tetragonal barium yttrium tin oxide (Ba2Y2Sn2O) (space group I4/mmm); DFT (LDA); volume of the conventional unit cell (Z = 2): 397.3 Å³
tetragonal magnesium copper oxide (MgCuO2) (space group P4/mmm); vdW-DF-cx; volume of the conventional unit cell (4 atoms): 40.80 Å³
orthorhombic Fe-Co compound FeCo (space group Cmmm); EAM (force field); volume of the conventional unit cell: 45.41 Å³; number of formula units Z: 2
Rb2PI5 (space group I4mm); HISS; volume of the conventional unit cell: 721.6 Å³; number of atoms in the cell: 16
hexagonal Li-Ca-Bi compound LiCaBi (space group P-62m); r2SCAN+rVV10; volume of the conventional unit cell (9 atoms): 235.2 Å³
cubic Y-Ga compound YGa3 (space group Pm-3m); SCAN; volume of the conventional unit cell (Z = 1): 75.95 Å³
rhombohedral lead tin titanium oxide (Pb2SnTiO6) (space group R3m); DFT-PBEsol; volume of the conventional unit cell (hexagonal axes): 388.7 Å³; number of atoms in the cell: 30
Mg4RhAg (space group P4/mmm); DFT (r2SCAN); volume of the conventional unit cell (Z = 1): 107.8 Å³; volume per atom: 17.96 Å³
cubic magnesium scandium oxide (Mg2Sc6O) (space group Fm-3m); optB88-vdW; volume of the conventional unit cell (Z = 4): 741.7 Å³
tetragonal ordered Ge0.8Si0.2 (space group I4/mmm); SCAN+rVV10; volume of the conventional unit cell: 179.7 Å³; number of atoms in the cell: 10
tetragonal indium gallium aluminum antimonide (InGaAl2Sb4) (space group P-4m2); PET-OMat-S (machine-learned potential); volume of the conventional unit cell: 253.3 Å³; number of atoms in the cell: 8
Na2NiCuAs2 (space group P-6m2); DFT-PBEsol; volume of the conventional unit cell (Z = 1): 117.1 Å³; volume per atom: 19.51 Å³
MoP2 (space group Cmc21); hybrid DFT (HSE06); volume of the conventional unit cell (Z = 4): 172.7 Å³; volume per atom: 14.39 Å³
tetragonal Zr-Sn compound Zr2Sn (space group I4/mmm); DFT-PBEsol; volume of the conventional unit cell (Z = 2): 130.7 Å³
LaBiIn2O6 (space group Pmn21); DFT (r2SCAN); volume of the conventional unit cell (Z = 2): 278.9 Å³
Sc3Ga (space group Pm-3m); DFT (r2SCAN); volume of the conventional unit cell (4 atoms): 84.16 Å³
CuFeSc2O6 (space group P2/m); r2SCAN+U; volume of the conventional unit cell (10 atoms): 109.9 Å³; volume per atom: 10.99 Å³
tetragonal Sc-Au-Cu compound Sc4Au3Cu (space group P4/mmm); DFT-PBEsol; volume of the conventional unit cell: 146.8 Å³; number of formula units Z: 1
SrCo2Ge2O7 (space group Cmcm); DFT (r2SCAN); volume of the conventional unit cell (48 atoms): 692.6 Å³
rhombohedral SrAl2B2O7 (space group R32); r2SCAN+rVV10; volume of the conventional unit cell (hexagonal axes): 499.6 Å³; number of atoms in the cell: 36
PtS (space group P42/mmc); DFT-PBE; volume of the conventional unit cell: 76.05 Å³; number of formula units Z: 2
orthorhombic Ru2GeSi (space group Pmn21); PET-OMat-S (machine-learned potential); volume of the conventional unit cell: 114.6 Å³; number of formula units Z: 2
monoclinic strontium neodymium oxide (Sr3Nd4O9) (space group C2/m); r2SCANh; volume of the conventional unit cell (Z = 4): 1064 Å³; volume per atom: 16.63 Å³
tetragonal Pd-Al compound Pd2Al (space group I4/mmm); DFT (r2SCAN); volume of the conventional unit cell (Z = 2): 86.07 Å³